Computed values

- Er2Mo2C3 (No. 12): r2SCAN ħω_p 2.96 eV, root mean square (RMS) electron velocity on the Fermi surface 4.87 ×10⁵ m/s, ρ_0 × λ 29.4 ×10⁻¹⁶ Ω m², ω_p,min 2.33 eV, highest plasma frequency ω_p in any direction 3.43 eV, ρλ product along the best axis 22.6 ×10⁻¹⁶ Ω m²
- K4BaNp3O12 (No. 229): r2SCAN calculated min. direct gap 1.72 eV, calculated band gap with SOC 1.19 eV
- MgB9N (No. 166): r2SCAN electric field gradient V_zz at Mg -2.49 ×10²¹ V/m², η_Q(Mg) 0.00, unsigned quadrupole coupling constant (QCC) of Mg 12.0 MHz, highest Mg NQR frequency 3.59 MHz, electric field gradient V_zz at N -4.61 ×10²¹ V/m², η_Q(N) 0.00
- Ti2Cu3Si (No. 194): r2SCAN NN Cu–Cu separation 2.40 Å, nearest-neighbour Cu–Si distance 2.41 Å, nearest-neighbour Ti–Cu distance 2.77 Å
- P-3m1 Er2O2Se(0001) grown on Fm-3m CaF2(111): r2SCAN+rVV10 ideal work of separation (W_sep) 1.80 J m⁻², shortest nearest-neighbor distance across the interface 2.23 Å, dipole potential step across the interface 0.19 eV
- Cs6AuBr3F2 (C2/m): r2SCAN+rVV10 electron occupation of the 5p subshell per cesium atom 6.0, cesium 5p band centre (filled states only, valence band top at zero) -7.50 eV, electron occupation of the 5d subshell per gold atom 9.9, gold 5d band centre (filled states only, valence band top at zero) -1.35 eV, electron occupation of the 4p subshell per bromine atom 5.8, bromine 4p band centre (filled states only, valence band top at zero) -1.39 eV
- AuCu2Al (No. 123), using the PdCu2Al cell parameters: EAM (force field) (remark: doubtful: it relaxed to a cell whose proportions differ from the given one's by over 8%) G_Hill 32.32 GPa, aggregate Young's modulus Y (VRH) 87.95 GPa, single-crystal elastic constant C11 143.0 GPa, single-crystal elastic constant C12 89.85 GPa, single-crystal elastic constant C13 97.35 GPa, single-crystal elastic constant C33 106.6 GPa
- C9H5N (No. 2), (010) biaxial strain, ε = -1.5%: HSE06+D3(BJ) calculated band gap 3.78 eV
- orthorhombic Y2TiO5 (No. 62), at a temperature of 300 K: r2SCAN phonon thermal conductivity along the a axis 6.3 W/m·K, κ_L,b 11 W/m·K, c-axis lattice thermal conductivity 6.7 W/m·K
- Ba2Ag2In (No. 12): r2SCAN CIE L* 80, a* value -4, CIELAB b* 6, C*_ab 7
- Ag2Au2Al (No. 36): r2SCAN bare Drude plasma energy 6.24 eV, minimum Drude plasma frequency over polarization directions 5.66 eV, Q_LSP (−ε′/ε″) at 633 nm 1.1, absorptance averaged over the solar spectrum in the opaque limit 24 %, visible transmittance T_vis at a film thickness of 10 nm 28 %, width of the hyperbolic frequency range 0.00 eV
- CaCl2·6H2O (P321), (10-11) surface, ending in H over HO (out of HO2), H, H, O and H, from the bulk band edges: HSE06 E_vac − E_CBM 1.00 eV
- Pd8ZnIn2 (No. 12): r2SCAN electron occupation of the 5p subshell per indium atom 2.0, band center ε_5p − E_F of occupied In states -3.77 eV
- Ca2CoFeO6 (No. 2): r2SCAN+U ħω_p 1.08 eV, root mean square (RMS) electron velocity on the Fermi surface 3.54 ×10⁵ m/s, ρ_0 × λ 162 ×10⁻¹⁶ Ω m², ω_p,min 0.55 eV, highest plasma frequency ω_p in any direction 1.63 eV, ρλ product along the best axis 77.7 ×10⁻¹⁶ Ω m²
- Cd2SnO4 (No. 55), uniaxial [001] strain of +0.75%: r2SCAN minimum optical phonon frequency ω_min at the Γ point (imaginary modes negative) 77.47 cm-1, average lattice thermal conductivity at room temperature 6.679 W/m·K, isotropic average of the lattice thermal conductivity tensor at room temperature in the absence of isotopic disorder 6.748 W/m·K
- Y3Co2Ga (P4/mmm), -1.5% biaxial strain in the (001) plane: AM05 calculated band gap 0.00 eV